First-principles data

Sc5Co2PdIn2 [P4/mbm] by r²SCAN with spin–orbit coupling → Co orbital moment for magnetization along the a axis 0.032 Bohr magnetons
V4Co2C [Fd-3m] by r²SCAN with spin–orbit coupling → Co orbital moment for magnetization along the a axis 0.056 Bohr magnetons
VO2 (vanadium(IV) oxide) [Pca21] by r²SCAN with spin–orbit coupling → V orbital magnetic moment (spin quantization axis along b) -0.025 Bohr magnetons, V orbital moment for magnetization along the a axis -0.014 Bohr magnetons
Mn2ZrWO8 [Cmmm] by r²SCAN with spin–orbit coupling → μ_orb of Mn (spins ∥ [0.01 1 0]) -0.027 Bohr magnetons, μ_orb of Mn (spins ∥ [1 −0.01 0]) -0.003 Bohr magnetons
V2GeN [R-3m] by r²SCAN with spin–orbit coupling → orbital magnetic moment of vanadium with spins along c -0.014 Bohr magnetons, orbital moment μL of V with magnetisation parallel to [110] -0.014 Bohr magnetons
CoPd [Pmma] by r²SCAN with spin–orbit coupling → orbital magnetic moment of cobalt with spins along c 0.085 Bohr magnetons, Co orbital magnetic moment (spin quantization axis along b) 0.087 Bohr magnetons
BaCoV2O8 [P-3] by r²SCAN with spin–orbit coupling → orbital magnetic moment of cobalt with spins along c 0.015 Bohr magnetons, Co orbital moment for magnetization along the a axis 0.049 Bohr magnetons
NbMnIr2 [P4/mmm] by r²SCAN with spin–orbit coupling → orbital magnetic moment of manganese with spins along c 0.056 Bohr magnetons
SrMnCr2O8 [P-3m1] by r²SCAN with spin–orbit coupling → orbital magnetic moment of manganese with spins along c -0.002 Bohr magnetons, orbital magnetic moment of chromium with spins along c -0.003 Bohr magnetons, Mn orbital moment for magnetization along the a axis -0.003 Bohr magnetons, Cr orbital moment for magnetization along the a axis -0.001 Bohr magnetons
MnGaTaO6 [P42nm] by r²SCAN with spin–orbit coupling → Mn orbital moment for magnetization along the a axis -0.022 Bohr magnetons
Ag2MnF6 [P42/mnm] by r²SCAN with spin–orbit coupling → orbital magnetic moment of silver with spins along c 0.006 Bohr magnetons, Ag orbital moment for magnetization along the a axis 0.008 Bohr magnetons, Mn orbital moment for magnetization along the a axis -0.022 Bohr magnetons
FeNbTe2 [Pmna] by r²SCAN with spin–orbit coupling → Fe orbital magnetic moment (spin quantization axis along b) 0.065 Bohr magnetons, Fe orbital moment for magnetization along the a axis 0.079 Bohr magnetons
CuMnS2 [I-42d] by r²SCAN with spin–orbit coupling → orbital magnetic moment of copper with spins along c 0.025 Bohr magnetons, Cu orbital moment for magnetization along the a axis 0.025 Bohr magnetons
TaNiIrAl [I-4m2] by r²SCAN with spin–orbit coupling → orbital magnetic moment of nickel with spins along c 0.047 Bohr magnetons, Ta orbital moment for magnetization along the a axis -0.015 Bohr magnetons, Ni orbital moment for magnetization along the a axis 0.034 Bohr magnetons
BaCoSn [P4/nmm] by r²SCAN with spin–orbit coupling → Co orbital moment for magnetization along the a axis 0.090 Bohr magnetons
MnCoGe4 [I4/m] by r²SCAN with spin–orbit coupling → orbital magnetic moment of cobalt with spins along c 0.021 Bohr magnetons, Co orbital moment for magnetization along the a axis 0.035 Bohr magnetons
Ti2Co [Cmcm] by r²SCAN with spin–orbit coupling → Co orbital moment for magnetization along the a axis 0.040 Bohr magnetons, orbital magnetic moment of cobalt with spins along c 0.040 Bohr magnetons
TiMnPt2Ga2 [P-3m1] by r²SCAN with spin–orbit coupling → Ti orbital moment for magnetization along the a axis -0.006 Bohr magnetons
MnNiGa2 [P4/mmm] by r²SCAN with spin–orbit coupling → orbital magnetic moment of nickel with spins along c 0.034 Bohr magnetons, Ni orbital moment for magnetization along the a axis 0.033 Bohr magnetons
V2MoMn [P4/mmm] by r²SCAN with spin–orbit coupling → orbital magnetic moment of vanadium with spins along c -0.022 Bohr magnetons, V orbital moment for magnetization along the a axis -0.024 Bohr magnetons
FePd15Sn4 [P4/mmm] by r²SCAN with spin–orbit coupling → orbital magnetic moment of iron with spins along c 0.050 Bohr magnetons
Hf2Zr3Fe2 [C2/m] by r²SCAN with spin–orbit coupling → Hf orbital magnetic moment (spin quantization axis along b) -0.005 Bohr magnetons
Eu2H3Br [P-3m1] by r²SCAN with spin–orbit coupling → Eu orbital moment for magnetization along the a axis -0.055 Bohr magnetons
Y12Co6Pb [Im-3] by r²SCAN with spin–orbit coupling → Y orbital moment for magnetization along the a axis -0.004 Bohr magnetons, Co orbital moment for magnetization along the a axis 0.044 Bohr magnetons
La2TiAu3Ge4 [P-4m2] by r²SCAN with spin–orbit coupling → orbital moment μL of La with magnetisation parallel to [110] -0.002 Bohr magnetons
Y4CoAu3 [P4/mmm] by r²SCAN with spin–orbit coupling → orbital magnetic moment of cobalt with spins along c 0.066 Bohr magnetons, Co orbital moment for magnetization along the a axis 0.073 Bohr magnetons
Hf6Co7Ga16 [Fm-3m] by r²SCAN with spin–orbit coupling → Hf orbital moment for magnetization along the a axis -0.006 Bohr magnetons
Ti2Fe2Ni2GaAl [P-4m2] by r²SCAN with spin–orbit coupling → orbital magnetic moment of nickel with spins along c 0.018 Bohr magnetons, Ni orbital moment for magnetization along the a axis 0.010 Bohr magnetons